First-principles data

[PET-OMat-S (machine-learned potential)] TaWN2 in P-6m2, No. 187: unit cell volume (4 atoms) = 42.77 Å³